First-principles data

With r²SCAN, we obtain for CaPd4InSn2 (R-3m) a convex hull distance ΔE_hull of 69 meV per atom, a crystal binding energy relative to isolated atoms of 4.03 eV/atom, a DOS at the Fermi level of 0.33 per eV per atom, an unrenormalised electronic heat capacity coefficient of 6.24 mJ/(mol K²), a volumetric mass density of 9.11 g/cc and a ΔH_f (incl. SOC) of -0.593 eV/atom.

With r²SCAN, we obtain for Sc6Mg5Ga (Cmmm) a convex hull distance ΔE_hull of 16 meV per atom, a crystal binding energy relative to isolated atoms of 3.11 eV/atom, a DOS at the Fermi level of 0.92 per eV per atom, an unrenormalised electronic heat capacity coefficient of 26.2 mJ/(mol K²) and a volumetric mass density of 2.86 g/cc.

Calculations on AgPdIn2Bi2 (F222) with PBEsol+DMFT yield a γ of 5.766 mJ/(mol K²).

With r2SCAN, harmonic, we obtain for NaBa2Sr2SiS4 (I-4) a r2SCAN ratio of the top to the bottom of the first phonon gap (1 if gapless) of 1.03, a zero-point energy E_ZP from r2SCAN phonons of 28.8 meV per atom and an entropy of lattice vibrations at 298 K at the r2SCAN level of 360 J/(mol K).

Calculations on TaRh3 (P63/mmc) with PBEsol+DMFT yield a γ of 6.736 mJ/(mol K²).

With PBEsol+DMFT, we obtain for CoFe7 (Fm-3m) a γ of 160.56 mJ/(mol K²).

With r2SCAN+rVV10, we obtain for La8Bi3AsTe4 (R-3m) a convex hull distance ΔE_hull of 16 meV per atom, a crystal binding energy relative to isolated atoms of 5.07 eV/atom, a DOS at the Fermi level of 0.47 per eV per atom, an unrenormalised electronic heat capacity coefficient of 17.6 mJ/(mol K²), a volumetric mass density of 7.05 g/cc and a ΔH_f (incl. SOC) of -1.651 eV/atom.

Calculations on AgInSiSe4 (I-4) with r2SCAN+rVV10 yield a C_V at 50 K of 68.6 J/(mol K), a C_V at 100 K of 114.8 J/(mol K), a C_V at 200 K of 150.5 J/(mol K), a C_V at 298 K of 162.4 J/(mol K), a C_V at 600 K of 171.5 J/(mol K) and a C_V at 1000 K of 173.6 J/(mol K).

Calculations on MnFeN2 (I-42d) with r²SCAN yield a convex hull distance ΔE_hull of 43 meV per atom, a crystal binding energy relative to isolated atoms of 4.69 eV/atom, a DOS at the Fermi level of 0.34 per eV per atom, an unrenormalised electronic heat capacity coefficient of 3.24 mJ/(mol K²) and a volumetric mass density of 5.35 g/cc.

Calculations on Cu2ZnGeTe2S2 (C2) with r²SCAN yield a C_V at 50 K of 67.2 J/(mol K), a C_V at 100 K of 128.0 J/(mol K), a C_V at 200 K of 173.6 J/(mol K), a C_V at 298 K of 187.2 J/(mol K), a C_V at 600 K of 196.0 J/(mol K) and a C_V at 1000 K of 198.4 J/(mol K).

With r²SCAN, we obtain for Ba2Sc2Sn2O (I4/mmm) a convex hull distance ΔE_hull of 18 meV per atom, a crystal binding energy relative to isolated atoms of 4.56 eV/atom, a DOS at the Fermi level of 0.008 per eV per atom, an unrenormalised electronic heat capacity coefficient of 0.133 mJ/(mol K²), a volumetric mass density of 5.27 g/cc and a ΔH_f (incl. SOC) of -1.494 eV/atom.

With r²SCAN, we obtain for Y3Ni4Cu2 (C2/m) a convex hull distance ΔE_hull of 15 meV per atom, a crystal binding energy relative to isolated atoms of 4.62 eV/atom, a DOS at the Fermi level of 0.57 per eV per atom, an unrenormalised electronic heat capacity coefficient of 12.06 mJ/(mol K²) and a volumetric mass density of 6.85 g/cc.